MnRu [Pnma] by r2SCAN meta-GGA → total magnetic moment per formula unit 0.00 μB
Mg3NiO4 [Cmmm] by DFT-LDA → net moment per formula unit 0.00 μB
PuOI [P4/nmm] by rev-vdW-DF2+SOC (remark: other calculations of this phase find no net moment) → net moment 4.65 μB/formula unit
Co1 Ge7 Y3 [#38] by r2SCAN meta-GGA → total magnetic moment per formula unit 0.00 μB
Ba1 Fe1 O6 Si2 [#83] by r²SCAN+U → total spin moment 0.00 μB per formula unit
Fe1 Ge1 Sc1 [#58] by r2SCAN meta-GGA → magnetic moment 0.00 μB per formula unit
Al3 Fe1 Ru4 [#123] by r2SCAN meta-GGA → total spin moment per formula unit 0.00 μB
beta-tantalum oxynitride [#14] by r²SCANh → net magnetic moment 0.00 μB per formula unit